Q: What does r2SCAN+rVV10 give for Sr2Sb2O2Te3 (C2/m)?
A: The unit-cell volume is 484.9 Å³ and the number of formula units Z is 2.

Task: estimate the SCAN+rVV10 result for ScAl4P3Se3 (Pmm2).
Answer: unit-cell volume (11 atoms) 258.2 Å³ and volume per atom 23.47 Å³

Q: What does r²SCAN give for Ca2La2Ir8As7P (I4mm)?
A: The unit-cell volume is 765.1 Å³ and the number of formula units Z is 2.

Q: What does HISS give for Sr2K2NiO2Se2 (I4/mmm)?
A: The unit-cell volume (Z = 2) is 378.9 Å³ and the volume per atom is 21.05 Å³.

Q: What does r²SCAN give for LiGe (I41/a)?
A: The unit-cell volume is 547.2 Å³ and the number of atoms in the cell is 32.

Task: estimate the MACE-MPA-0 (machine-learned potential) result for SnBi5 (P-62m).
Answer: unit-cell volume 187.2 Å³, number of formula units Z 1 and volume per atom 31.21 Å³

Task: estimate the PET-OMat-S (machine-learned potential) result for CuMnRh2F12 (P-1) (remark: not the ground state).
Answer: unit-cell volume (Z = 1) 207.9 Å³

Q: What does PBE+D3 give for LuNiSi3 (Cmmm)?
A: The unit-cell volume is 306.6 Å³ and the number of atoms in the cell is 20.